1. BiO6SbSn (P312), nitrogen replacing oxygen: DD-RSH-CAM (0/-1) defect level above the top of the valence band 1.89 eV, (0/-1) defect level below the bottom of the conduction band 2.33 eV
2. A-La2O3, germanium replacing lanthanum adjacent to germanium replacing lanthanum: PBE0 (remark: the host may rearrange around Ge_La–Ge_La(+3)) (+3/+2) defect level above the top of the valence band 1.05 eV
3. Ba2LiN4Re (P21/m), nitrogen interstitial: r2SCAN with HSE06 band edges (+1/0) defect level above the top of the valence band 1.28 eV, (+1/0) defect level below the bottom of the conduction band 1.54 eV, (0/-1) defect level above the top of the valence band 2.17 eV, (0/-1) defect level below the bottom of the conduction band 0.65 eV
4. 4H-CSi (P63mc), boron replacing carbon adjacent to sulfur replacing carbon: hybrid DFT (HSE06) (+1/0) defect level above the top of the valence band 2.94 eV, (+1/0) defect level below the bottom of the conduction band 0.20 eV, (0/-1) defect level above the top of the valence band 3.06 eV, (0/-1) defect level below the bottom of the conduction band 0.08 eV
5. scheelite-type IO4Rb, fluorine replacing oxygen: r2SCAN with HSE06 band edges (+1/0) defect level above the top of the valence band 2.53 eV, (+1/0) defect level below the bottom of the conduction band 2.04 eV, (0/-1) defect level above the top of the valence band 2.61 eV, (0/-1) defect level below the bottom of the conduction band 1.95 eV
6. SrGaAlS4 (P4/nbm), N on S's site: DD-RSH-CAM (+3/+2) defect level above the top of the valence band 0.86 eV, (+3/+2) defect level below the bottom of the conduction band 3.80 eV, (0/-1) defect level above the top of the valence band 2.14 eV, (0/-1) defect level below the bottom of the conduction band 2.52 eV
7. α-AlF3, aluminum interstitial: r2SCAN with HSE06 band edges (remark: further charges may be stable) (+3/+2) defect level above the top of the valence band 6.22 eV, (+3/+2) defect level below the bottom of the conduction band 4.29 eV, (+2/+1) defect level above the top of the valence band 6.33 eV, (+2/+1) defect level below the bottom of the conduction band 4.19 eV, (+1/-1) defect level above the top of the valence band 9.44 eV, (+1/-1) defect level below the bottom of the conduction band 1.08 eV
8. NASICON-type O12P3RbSn2, rubidium vacancy, Wyckoff position 3a (0, 0, 0): hybrid DFT (HSE06) (remark: further charges may be stable) (0/-1) defect level above the top of the valence band 0.67 eV, (0/-1) defect level below the bottom of the conduction band 5.03 eV
9. CsNO2 (P3121), F on O's site: r2SCAN with HSE06 band edges (remark: further charges may be stable) (+1/0) defect level above the top of the valence band 0.94 eV, (+1/0) defect level below the bottom of the conduction band 3.36 eV
10. Zn2Ti3O8 (P4332), Zn on Ti's site: hybrid DFT (HSE06) (remark: further charges may be stable) (0/-1) defect level above the top of the valence band 0.71 eV, (0/-1) defect level below the bottom of the conduction band 3.71 eV, (-1/-2) defect level above the top of the valence band 1.18 eV, (-1/-2) defect level below the bottom of the conduction band 3.23 eV
11. BaO9TeW2 (P21), fluorine replacing oxygen, Wyckoff position 2a (0.01, 0.14, 0.7): r2SCAN with HSE06 band edges (+1/0) defect level above the top of the valence band 3.57 eV, (+1/0) defect level below the bottom of the conduction band 1.04 eV
12. BaO3Si (R-3m), silicon interstitial: hybrid DFT (HSE06) (remark: further charges may be stable) (+4/+2) defect level above the top of the valence band 1.52 eV, (+4/+2) defect level below the bottom of the conduction band 3.79 eV, (+2/0) defect level above the top of the valence band 3.96 eV, (+2/0) defect level below the bottom of the conduction band 1.35 eV
13. As2PtSi3 (P1), selenium replacing arsenic, Wyckoff position 1a (0.44, 0.69, 0.31): DD-RSH-CAM (remark: further charges may be stable) (+1/0) defect level above the top of the valence band 0.54 eV, (+1/0) defect level below the bottom of the conduction band 0.00 eV
14. PtGeSe (Pca21), interstitial H: hybrid DFT (HSE06) (+1/0) defect level above the top of the valence band 0.85 eV, (+1/0) defect level below the bottom of the conduction band 0.00 eV
15. B2BeNa2O5 (C2/c), boron vacancy: r2SCAN with HSE06 band edges (-1/-2) defect level above the top of the valence band 4.19 eV, (-1/-2) defect level below the bottom of the conduction band 2.57 eV, (-2/-3) defect level above the top of the valence band 4.94 eV, (-2/-3) defect level below the bottom of the conduction band 1.82 eV
16. θ-Al2O3 (C2/m), Hf on Al's site next to Mg on Al's site: PBE0 (+1/0) defect level above the top of the valence band 0.53 eV, (0/-1) defect level above the top of the valence band 6.55 eV, (-1/-2) defect level above the top of the valence band 6.56 eV
17. CaAl2Si2-type As2BaMg2, magnesium interstitial: DD-RSH-CAM (remark: further charges may be stable) (+2/+1) defect level above the top of the valence band 1.73 eV, (+2/+1) defect level below the bottom of the conduction band 0.10 eV, (+1/0) defect level above the top of the valence band 1.80 eV, (+1/0) defect level below the bottom of the conduction band 0.03 eV
18. BeGeN2 (I-42d), Be on Ge's site: r2SCAN with HSE06 band edges (-1/-2) defect level above the top of the valence band 1.65 eV, (-1/-2) defect level below the bottom of the conduction band 2.81 eV
19. pyrochlore Ge2O7Y2 (Fd-3m), yttrium vacancy: r2SCAN with HSE06 band edges (+3/0) defect level above the top of the valence band 0.81 eV, (+3/0) defect level below the bottom of the conduction band 4.38 eV, (-2/-3) defect level above the top of the valence band 1.75 eV, (-2/-3) defect level below the bottom of the conduction band 3.44 eV
20. a-O-Zr (33.3 at.% Zr, balance O), antimony replacing zirconium, arithmetic mean over sites: hybrid DFT (HSE06) (remark: this method failed its lab check; a learned potential made the glass) (+1/0) defect level above the top of the valence band 3.84 eV, (+1/0) defect level below the bottom of the conduction band 1.37 eV, (0/-1) defect level above the top of the valence band 2.61 eV, (0/-1) defect level below the bottom of the conduction band 2.60 eV, (+1/-1) defect level above the top of the valence band 3.22 eV, (+1/-1) defect level below the bottom of the conduction band 1.99 eV
21. monoclinic HfO2 (P21/c), S on O's site next to Si on Hf's site: DFT (r2SCAN) (remark: the host may rearrange around S_O–Si_Hf(+8); S_O–Si_Hf(+8) may not be converged; S_O–Si_Hf(+4) has rearranged away from the named sites; a level of S_O–Si_Hf may be missing) (+8/+4) defect level above the top of the valence band -0.11 eV
22. Ag4P2S7 (C2/c), interstitial S: r2SCAN with HSE06 band edges (+1/0) defect level above the top of the valence band 0.51 eV, (+1/0) defect level below the bottom of the conduction band 2.39 eV, (0/-2) defect level above the top of the valence band 1.98 eV, (0/-2) defect level below the bottom of the conduction band 0.92 eV
23. BaZnAsF (P4/nmm), As vacancy: DD-RSH-CAM (+3/+2) defect level above the top of the valence band 0.19 eV, (+3/+2) defect level below the bottom of the conduction band 1.26 eV, (+2/+1) defect level above the top of the valence band 0.26 eV, (+2/+1) defect level below the bottom of the conduction band 1.19 eV, (+1/0) defect level above the top of the valence band 1.41 eV, (+1/0) defect level below the bottom of the conduction band 0.04 eV
24. Mg5CdO6 (C2/m), Al on Mg's site, site 2a at 0 0 0: r2SCAN with HSE06 band edges (+1/0) defect level above the top of the valence band 4.53 eV, (+1/0) defect level below the bottom of the conduction band 0.03 eV